Simulation summary

Compound & Functional & Remark & Result \\
\hline
fcc Pd (111) on an orthorhombic BaGeO$_3$ (001) substrate & r2SCAN+rVV10 with HSE06 band edges & this method failed a lab check: a barrier's change between two metals on one substrate & electron barrier 2.30 eV; hole barrier 3.21 eV \\
ML WS$_2$ supported on ZrSiSe & r2SCAN+rVV10 with HSE06 band edges & this method failed a lab check: a barrier's change between two contacts, against spectra & electron barrier 1.14 eV; hole barrier 0.925 eV \\
cubic FeNi$_3$ (111) on an orthorhombic Si$_2$N$_2$O (010) substrate & r2SCAN+rVV10 with HSE06 band edges & this method failed a lab check: a barrier's change between two metals on one substrate & electron barrier 4.02 eV; hole barrier 2.63 eV \\
a-Y$_{0.9}$B$_{0.1}$O$_{1.5}$ on a 4H-SiC substrate & r2SCAN with hybrid band edges & a learned potential made the glass; this method failed a lab check: barrier for electrons & electron barrier 0.328 eV \\
trigonal HfTe$_2$ (0001) on an orthorhombic Cs$_2$S$_3$ (110) substrate & r2SCAN+rVV10 with HSE06 band edges & this method failed a lab check: a barrier's change between two metals on one substrate & electron barrier 1.94 eV; hole barrier 0.47 eV \\
O-terminated diamond (111)/YB$_2$ interface & r2SCAN with HSE06 band edges & this method failed its lab check & electron barrier 3.84 eV; hole barrier 1.45 eV \\
Fm-3m Au(111) on Fd-3m Mg2GeO4(111) & r2SCAN+rVV10 with HSE06 band edges & this method failed a lab check: a barrier's change between two metals on one substrate & electron barrier 0.905 eV; hole barrier 4.34 eV \\
Cr (110) coating on fluorite-type SrF$_2$ (110) & r2SCAN+rVV10 with HSE06 band edges & - & electron barrier 2.84 eV \\